First-principles data

Crystal & Symmetry & Case & Theory & Result & observed \\
\hline
ordered BaSe$_{0.8}$Te$_{0.2}$ & #71 & - & PBEsol & lowest optical phonon at the zone centre (negative if imaginary) 44.39 cm⁻¹; mean electronic relative permittivity 5.679; mean lattice thermal conductivity at 300 K 4.101 W/(m K); mean lattice thermal conductivity at 300 K with a single isotope of each element 4.157 W/(m K); long-wavelength refractive index (mean over directions) 2.383 & - \\
chalcopyrite AlCuS$_2$ & #122 & - & PBE0 & elastic constant C33 116 GPa; elastic constant C44 50.5 GPa; elastic constant C66 49.6 GPa & - \\
La$_3$Mg$_4$Zn$_4$ & #71 & - & r2SCAN & calculated band gap 0.00 eV & - \\
CuEu$_2$P$_2$Pd & #187 & - & r2SCAN & lowest optical phonon at the zone centre (negative if imaginary) 77.17 cm⁻¹ & - \\
B$_2$V & #166 & same cell size and shape as CrB$_2$ & HSE06 & calculated band gap 0.00 eV & unstrained B2V (phase not stated): band gap 0 eV (metallic, no gap) \\
HgZn3Se3S & Cm & - & r2SCAN+rVV10 & shear modulus 25 GPa; Young's modulus 67 GPa & - \\
CaCo$_4$N$_4$ & #87 & - & r2SCAN & net moment 0.00 μB/atom & - \\
Cu$_2$S$_4$SiSr & #112 & at 6 GPa & PET-OMat-S (machine-learned potential) & volume 19.8 Å³/atom & - \\